Simulation summary

BiSb3Se6 (space group #11), tellurium-for-antimony substitution (TeSb), site 2e at 0.35 0.25 0.93 | r²SCAN+rVV10 with HSE06 band edges | ZPL energy for hole capture by the -1 charge state: 0.46 eV | relaxation energy E_rel (hole capture, initial charge -1): 0.29 eV | mean phonon energy of the q → q + 1 hole-capture transition with q = -1: 10 meV | lower bound on the HR factor for hole capture at charge -1: 28.4 | classical barrier for nonradiative hole capture in charge state -1: 0.03 eV
Ba2Y3Si2O8F5 (space group Pba2) | r²SCAN | Ba phonon band center: 100 cm-1 | Y phonon band center: 197 cm-1 | Si phonon band center: 593 cm-1 | O phonon band center: 471 cm-1 | F phonon band center: 256 cm-1
WN2 (space group #187) | r²SCAN | bulk modulus B0: 376 GPa
amorphous Zr51Ba28Ti21 oxide | r²SCAN+rVV10 (remark: a learned potential made the glass; this method failed its lab check; its conductivities tend to be low) | Allen-Feldman thermal conductivity at 600 K: 0.852 W/m-K